Calculated properties

Within r2SCAN, vanadium digermanide (VGe₂) (space group I4/mmm) is found to have a magnetic moment per atom of 0.00 Bohr magnetons per atom.
Within r2SCAN, CuTiTaO5 (space group C2/m) is found to have a magnetic moment per atom of 0.00 Bohr magnetons per atom.